First-principles data

Calculations on SnSi3GeO9 (space group C2) with PBEsol yield a polycrystalline shear wave velocity of 3.720 km/s and a Debye temperature (elastic) of 544.1 K.